Calculated properties

formula, space group, theory, result
monoclinic Rb₂SrCdBr₆, "P2₁/c, No. 14", r2SCAN+rVV10 shifted to the HSE06 gap, static refractive index n(0) 1.77; high-frequency relative permittivity 3.12; optical constant n at 589 nm 1.80; zero-frequency electronic birefringence Δn(0) 0.004; Δn(589 nm) 0.005; Abbe no. 31
monoclinic Lu₂Ta₂O₇Cl₂, "C2/m, No. 12", r2SCAN shifted to the HSE06 gap, static refractive index n(0) 2.08; high-frequency relative permittivity 4.32; optical constant n at 589 nm 2.12; zero-frequency electronic birefringence Δn(0) 0.030; Δn(589 nm) 0.035; Abbe no. 37
triclinic C₆H₆N₂O₅, "P1̄, No. 2", r2SCAN+rVV10 shifted to the HSE06 gap, static refractive index n(0) 1.73; high-frequency relative permittivity 2.99; optical constant n at 589 nm 1.77; zero-frequency electronic birefringence Δn(0) 0.423; Δn(589 nm) 0.462; Abbe no. 27
triclinic Ag₂CuCdCl₆, "P1, No. 1", r2SCAN shifted to the HSE06 gap, static refractive index n(0) 2.10; high-frequency relative permittivity 4.39; optical constant n at 589 nm 2.18; zero-frequency electronic birefringence Δn(0) 0.327; Δn(589 nm) 0.419; absorption threshold for vertical transitions at α = 1 μm⁻¹ 2.01 eV
hexagonal CsScPo₂, "P6₃/mmc, No. 194", r2SCAN shifted to the HSE06 gap + SOC, static refractive index n(0) 3.01; high-frequency relative permittivity 9.09; optical constant n at 589 nm 3.06; zero-frequency electronic birefringence Δn(0) 0.369; Δn(589 nm) 0.007; absorption threshold for vertical transitions at α = 1 μm⁻¹ 1.06 eV
monoclinic lithium tetraiodogallate, "P2₁/c, No. 14", r2SCAN shifted to the HSE06 gap + SOC, static refractive index n(0) 2.07; high-frequency relative permittivity 4.27; optical constant n at 589 nm 2.16; zero-frequency electronic birefringence Δn(0) 0.056; Δn(589 nm) 0.068; Abbe no. 15
monoclinic EuAsO₂Cl, "P2₁/m, No. 11", r2SCAN shifted to the HSE06 gap, static refractive index n(0) 1.97; high-frequency relative permittivity 3.87; optical constant n at 589 nm 2.12; zero-frequency electronic birefringence Δn(0) 0.175; Δn(589 nm) 0.252; absorption threshold for vertical transitions at α = 1 μm⁻¹ 2.43 eV
PbMnInCl5, C2/c, r2SCAN+U+rVV10 shifted to the HSE06 gap, static refractive index n(0) 1.92; high-frequency relative permittivity 3.68; optical constant n at 589 nm 1.98; zero-frequency electronic birefringence Δn(0) 0.060; Δn(589 nm) 0.068; Abbe no. 20
cubic Rb₂NiSnBr₆, "Fm3̄m, No. 225", r2SCAN+U+rVV10 shifted to the HSE06 gap, static refractive index n(0) 2.19; high-frequency relative permittivity 4.81; optical constant n at 589 nm 2.76; absorption threshold for vertical transitions at α = 1 μm⁻¹ 2.13 eV; computed excess of the optical onset over the energy gap 0.13 eV; absorption threshold for vertical transitions at α = 10 μm⁻¹ 2.31 eV
NaYS2, R-3m, r2SCAN shifted to the HSE06 gap, static refractive index n(0) 2.19; high-frequency relative permittivity 4.80; optical constant n at 589 nm 2.29; zero-frequency electronic birefringence Δn(0) 0.102; Δn(589 nm) 0.125; Abbe no. 16
monoclinic YWO₄Br, "C2/m, No. 12", r2SCAN shifted to the HSE06 gap, static refractive index n(0) 1.95; high-frequency relative permittivity 3.79; optical constant n at 589 nm 1.99; zero-frequency electronic birefringence Δn(0) 0.122; Δn(589 nm) 0.135; Abbe no. 31
monoclinic Ba₂Cu(BO₃)₂, "C2/m, No. 12", r2SCAN shifted to the HSE06 gap, static refractive index n(0) 1.80; high-frequency relative permittivity 3.23; optical constant n at 589 nm 1.84; zero-frequency electronic birefringence Δn(0) 0.183; Δn(589 nm) 0.241; Abbe no. 24
RbK4Pu3O12, Im-3m, r2SCAN shifted to the HSE06 gap, static refractive index n(0) 2.07; high-frequency relative permittivity 4.30; optical constant n at 589 nm 2.25; absorption threshold for vertical transitions at α = 1 μm⁻¹ 2.51 eV; computed excess of the optical onset over the energy gap 0.29 eV; absorption threshold for vertical transitions at α = 10 μm⁻¹ 2.75 eV
rhombohedral Li₂MgGeCl₆, "R3, No. 146", r2SCAN shifted to the HSE06 gap, static refractive index n(0) 1.90; high-frequency relative permittivity 3.62; optical constant n at 589 nm 1.96; zero-frequency electronic birefringence Δn(0) 0.006; Δn(589 nm) 0.006; Abbe no. 24
monoclinic Na₂YRhO₄, "P2/m, No. 10", r2SCAN shifted to the HSE06 gap, static refractive index n(0) 2.07; high-frequency relative permittivity 4.27; optical constant n at 589 nm 2.14; zero-frequency electronic birefringence Δn(0) 0.225; Δn(589 nm) 0.266; Abbe no. 19
trigonal Rb₂Y₂Te₃S, "P3m1, No. 156", r2SCAN+rVV10 shifted to the HSE06 gap, static refractive index n(0) 2.41; high-frequency relative permittivity 5.83; optical constant n at 589 nm 2.67; zero-frequency electronic birefringence Δn(0) 0.121; Δn(589 nm) 0.234; absorption threshold for vertical transitions at α = 1 μm⁻¹ 2.80 eV
C20H14OS, P21/m, r2SCAN+rVV10 shifted to the HSE06 gap, static refractive index n(0) 2.22; high-frequency relative permittivity 4.92; optical constant n at 589 nm 2.85; zero-frequency electronic birefringence Δn(0) 1.072; Δn(589 nm) 2.216; absorption threshold for vertical transitions at α = 1 μm⁻¹ 1.89 eV
C16H16N2O4, P-1, r2SCAN+rVV10 shifted to the HSE06 gap, static refractive index n(0) 1.80; high-frequency relative permittivity 3.25; optical constant n at 589 nm 1.86; zero-frequency electronic birefringence Δn(0) 0.447; Δn(589 nm) 0.518; Abbe no. 18
rhombohedral Cs₃K₂AuSb₂, "R3̄m, No. 166", r2SCAN+rVV10 shifted to the HSE06 gap, static refractive index n(0) 2.57; high-frequency relative permittivity 6.60; optical constant n at 589 nm 3.30; zero-frequency electronic birefringence Δn(0) 0.468; Δn(589 nm) 0.991; absorption threshold for vertical transitions at α = 1 μm⁻¹ 2.01 eV
trigonal Sr₃Al₃NbSi₂O₁₄, "P321, No. 150", r2SCAN shifted to the HSE06 gap, static refractive index n(0) 1.75; high-frequency relative permittivity 3.05; optical constant n at 589 nm 1.77; zero-frequency electronic birefringence Δn(0) 0.025; Δn(589 nm) 0.027; Abbe no. 47
BaIn2Te4, I4/m, r2SCAN+rVV10 shifted to the HSE06 gap, static refractive index n(0) 2.81; high-frequency relative permittivity 7.87; optical constant n at 589 nm 3.29; zero-frequency electronic birefringence Δn(0) 0.224; Δn(589 nm) 0.345; absorption threshold for vertical transitions at α = 1 μm⁻¹ 2.40 eV
LiNbO3-type ZnTiO3, R3c, r2SCAN shifted to the HSE06 gap, static refractive index n(0) 2.22; high-frequency relative permittivity 4.94; optical constant n at 589 nm 2.29; zero-frequency electronic birefringence Δn(0) 0.114; Δn(589 nm) 0.123; Abbe no. 24
tetragonal SrAgCoF₆, "P4₂nm, No. 102", r2SCAN+U shifted to the HSE06 gap, static refractive index n(0) 1.62; high-frequency relative permittivity 2.64; optical constant n at 589 nm 1.74; zero-frequency electronic birefringence Δn(0) 0.048; Δn(589 nm) 0.106; absorption threshold for vertical transitions at α = 1 μm⁻¹ 2.42 eV
KCoIrSe3, P21/m, r2SCAN shifted to the HSE06 gap, static refractive index n(0) 2.81; high-frequency relative permittivity 7.90; optical constant n at 589 nm 3.25; zero-frequency electronic birefringence Δn(0) 0.546; Δn(589 nm) 0.973; absorption threshold for vertical transitions at α = 1 μm⁻¹ 2.00 eV
monoclinic magnesium tetrachloroaluminate, "C2/c, No. 15", r2SCAN+rVV10 shifted to the HSE06 gap, static refractive index n(0) 1.67; high-frequency relative permittivity 2.79; optical constant n at 589 nm 1.69; zero-frequency electronic birefringence Δn(0) 0.016; Δn(589 nm) 0.018; Abbe no. 51
monoclinic Pb₂CeF₈, "C2/m, No. 12", r2SCAN+rVV10 shifted to the HSE06 gap, static refractive index n(0) 1.88; high-frequency relative permittivity 3.54; optical constant n at 589 nm 1.97; zero-frequency electronic birefringence Δn(0) 0.057; Δn(589 nm) 0.095; absorption threshold for vertical transitions at α = 1 μm⁻¹ 2.84 eV
triclinic Ca₃Fe₂Mo₂O₁₂, "P1, No. 1", r2SCAN+U shifted to the HSE06 gap, static refractive index n(0) 2.35; high-frequency relative permittivity 5.53; optical constant n at 589 nm 2.51; zero-frequency electronic birefringence Δn(0) 0.084; Δn(589 nm) 0.105; Abbe no. 10
CsTl, Fddd, r2SCAN shifted to the HSE06 gap, static refractive index n(0) 4.11; high-frequency relative permittivity 16.9; optical constant n at 589 nm 2.69; zero-frequency electronic birefringence Δn(0) 0.899; Δn(589 nm) 0.468; absorption threshold for vertical transitions at α = 1 μm⁻¹ 0.65 eV
tetragonal Ca₃FeAlHf₂SiO₁₂, "I4̄2d, No. 122", r2SCAN+U shifted to the HSE06 gap, static refractive index n(0) 1.85; high-frequency relative permittivity 3.43; optical constant n at 589 nm 1.88; zero-frequency electronic birefringence Δn(0) 0.001; Δn(589 nm) 0.000; Abbe no. 41
monoclinic Na₃La₂NdTe₆, "C2/m, No. 12", r2SCAN+rVV10 shifted to the HSE06 gap, static refractive index n(0) 2.60; high-frequency relative permittivity 6.76; optical constant n at 589 nm 2.95; zero-frequency electronic birefringence Δn(0) 0.146; Δn(589 nm) 0.238; absorption threshold for vertical transitions at α = 1 μm⁻¹ 2.73 eV
rhombohedral NaTl₂HoI₆, "R3, No. 146", r2SCAN+rVV10 shifted to the HSE06 gap, static refractive index n(0) 2.10; high-frequency relative permittivity 4.41; optical constant n at 589 nm 2.20; zero-frequency electronic birefringence Δn(0) 0.048; Δn(589 nm) 0.059; Abbe no. 16
rhombohedral K₇CaLu₂B₁₅O₃₀, "R32, No. 155", r2SCAN shifted to the HSE06 gap, static refractive index n(0) 1.54; high-frequency relative permittivity 2.38; optical constant n at 589 nm 1.55; zero-frequency electronic birefringence Δn(0) 0.004; Δn(589 nm) 0.004; Abbe no. 73